Simulation summary

CsErW2O8 [C2/c] | r²SCAN (remark: 4f moments left out) | magnetic moment 0.00 μB per formula unit
aluminum chromium vanadium oxide Al3CrV2O12 [No. 12] | r²SCAN (remark: the magnetic order is undecided) | magnetic moment 1.00 μB/formula unit
Ca2InH2 [I4/mmm] | PBEsol | net moment 0.44 μB/formula unit
Sr2Au17 [R-3m] | r2SCAN+rVV10 | net magnetic moment per formula unit 0.00 μB
NaLu(SO4)2 [No. 11] | r²SCAN | net moment 0.00 μB per formula unit
intermetallic InBi [No. 129] | rev-vdW-DF2 | magnetic moment 0.00 μB per formula unit
LaCuSeS [No. 14] | r²SCAN | net moment 0.00 μB/formula unit
SrSc3(BO3)4 [No. 155] | r²SCAN | net magnetic moment 1.0 μB/formula unit